According to DFT-r2SCAN, LaMnCuGe2 (lanthanum manganese copper germanide) (I-4m2) has a modulus of rigidity of 58 GPa and a tensile modulus of 143 GPa.
At the DFT-r2SCAN level, Cd2(SO4)(OH)2 (C2/c) shows a modulus of rigidity of 25.7 GPa, a tensile modulus of 69.0 GPa, a Poisson coefficient of 0.34, a crystal density of 4.52 g/cc, a bulk modulus of elasticity of 72.4 GPa and a Ranganathan–Ostoja-Starzewski anisotropy index of 0.40. Measurements on it find a density of 4.56 g/cm³ (β).
According to r2SCAN+rVV10, Ca2SnSe4 (calcium tin selenide) (Cmmm) has a modulus of rigidity of 26 GPa and a tensile modulus of 63 GPa.
At the r2SCAN+U level, FeB2P3O12 (C2) shows a modulus of rigidity of 48 GPa and a tensile modulus of 117 GPa.
At the DFT-r2SCAN level, Na2Tm2B2TeO10 (P21/c) shows a modulus of rigidity of 52.1 GPa, a tensile modulus of 136 GPa, a Poisson coefficient of 0.30, a crystal density of 5.79 g/cc, a bulk modulus of elasticity of 114 GPa and a Ranganathan–Ostoja-Starzewski anisotropy index of 0.54.
According to r2SCAN+U, Ca2W3O8 (Cm) has a modulus of rigidity of 61 GPa and a tensile modulus of 161 GPa.
At the r2SCAN+U level, Sr4CoO6 (strontium cobalt oxide) (R-3c) shows a modulus of rigidity of 58.7 GPa, a tensile modulus of 148 GPa, a Poisson coefficient of 0.26, a crystal density of 5.35 g/cc, a bulk modulus of elasticity of 101 GPa and a Ranganathan–Ostoja-Starzewski anisotropy index of 0.13.
According to DFT-r2SCAN, ScMgRhSn intermetallic (F-43m) has a modulus of rigidity of 37.2 GPa, a tensile modulus of 100 GPa, a Poisson coefficient of 0.35, a crystal density of 6.81 g/cc, a bulk modulus of elasticity of 113 GPa and a Ranganathan–Ostoja-Starzewski anisotropy index of 6.3.